Simulation summary

compound; space group; method; K0 [GPa]
Sc3Hf6Ir6PdPt2Bi3Sb6; #156; r2SCAN; 143
Sc4SnSbTe2; #10; PBEsol; 68
Pt2IrCu3; #123; PBEsol; 239
Y3IrO7; Cmcm; r2SCAN; 177
BaSrB12; #225; r2SCAN; 151
YPdAgSi2; #119; r2SCAN; 126
FePd5As; #123; r2SCAN; 172
Sr2Pd4AgGe3; #115; r2SCAN; 92